{"formula": "monoclinic ZrO2", "sg": "P21/c", "case": "Ca on Zr's site next to a vacancy of O", "xc": "PBE0", "binding energy of the complex for Ca_Zr^2- + V_O^2+ → (Ca_Zr–V_O)^0 (> 0 is attractive) [eV]": 1.46, "binding energy of the complex for Ca_Zr^2- + V_O^+ → (Ca_Zr–V_O)^- (> 0 is attractive) [eV]": 0.88, "binding energy of the complex for Ca_Zr^2- + V_O^0 → (Ca_Zr–V_O)^2- (> 0 is attractive) [eV]": 0.06}
{"formula": "hafnium oxide", "sg": "Pca21", "case": "magnesium–tantalum complex (Mg_Hf–Ta_Hf)", "xc": "HSE06", "remark": "the host may rearrange around Mg_Hf(0)", "binding energy of the complex for neutral pair from neutral constituents (> 0 is attractive) [eV]": 3.85}
{"formula": "zinc oxide", "case": "indium–sulfur complex (In_Zn–S_O)", "xc": "HSE06", "remark": "the host may rearrange around S_O(+2)", "binding energy of the complex for p-type limit, EF = Ev (> 0 is attractive) [eV]": -0.27}
{"formula": "InGaZnO4", "sg": "P2/m", "case": "W on In's site next to a vacancy of Ga, an ordered alloy", "xc": "HSE06", "remark": "W_In–v_Ga can rearrange into a lower defect; W_In(+3) may not be converged; v_Ga(-1) can rearrange into a lower defect; v_Ga can rearrange into a lower defect", "binding energy of the complex for W_In^3+ + V_Ga^- → (W_In–V_Ga)^2+ (> 0 is attractive) [eV]": 1.60}
{"formula": "c-indium oxide", "case": "fluorine–fluorine complex (F_i–F_i)", "xc": "HSE06", "remark": "F_i–F_i(0) can rearrange into a lower defect; F_i–F_i can rearrange into a lower defect; F_i can rearrange into a lower defect", "binding energy of the complex for F_i^0 + F_i^0 → (F_i–F_i)^0 (> 0 is attractive) [eV]": 0.12}
{"formula": "monoclinic gallium oxide", "case": "lithium–hydrogen complex (Li_Ga–H_i)", "xc": "HSE06", "binding energy of the complex for Li_Ga^0 + H_i^+ → (Li_Ga–H_i)^+ (> 0 is attractive) [eV]": 0.84, "binding energy of the complex for Li_Ga^- + H_i^+ → (Li_Ga–H_i)^0 (> 0 is attractive) [eV]": 1.14, "binding energy of the complex for Li_Ga^2- + H_i^+ → (Li_Ga–H_i)^- (> 0 is attractive) [eV]": 1.42}
{"formula": "alpha-alumina", "sg": "R-3c", "case": "carbon–zirconium complex (C_Al–Zr_Al)", "xc": "HSE06", "remark": "C_Al–Zr_Al(-4) has rearranged away from the named sites; the host may rearrange around C_Al–Zr_Al(-4); the host may rearrange around C_Al(-3)", "binding energy of the complex for C_Al^3- + Zr_Al^- → (C_Al–Zr_Al)^4- (> 0 is attractive) [eV]": 4.13}